Simulation summary

r2SCAN gives Sr3Pd6Sn2 in Im-3m an electron population outside the atomic regions per formula unit of 0.04.

r2SCAN gives Y5Sn3 in P63/mcm an electron population outside the atomic regions per formula unit of 0.04.

r2SCAN gives Sc5Ni2Si in I4/mcm an electron population outside the atomic regions per formula unit of 0.19.

r2SCAN gives ScMg4Zr2 in I4/mmm an electron population outside the atomic regions per formula unit of 0.13.

r2SCAN gives La9In4C in I4/m an electron population outside the atomic regions per formula unit of 0.02.

r2SCAN predicts that Y5SnGe2 in I4/mcm has an electron population outside the atomic regions per formula unit of 0.30.

r2SCAN+rVV10 gives Ba3Te2 in R-3m an electron population outside the atomic regions per formula unit of 0.23.

r2SCAN gives Ba12Au6Al in Im-3 an electron population outside the atomic regions per formula unit of 0.76.

r2SCAN predicts that SrLa2MgCo in P4/mmm has an electron population outside the atomic regions per formula unit of 0.08.

r2SCAN predicts that Mg13Rh in C2/m has an electron population outside the atomic regions per formula unit of 0.79.

r2SCAN gives Mg3Hf2Zr2 in Cmmm an electron population outside the atomic regions per formula unit of 0.13.

r2SCAN+rVV10 gives Cs8Au3Cl4 in C2/m an electron population outside the atomic regions per formula unit of 0.31.

r2SCAN gives Ca6N3H2 in C2/m an electron population outside the atomic regions per formula unit of 0.52.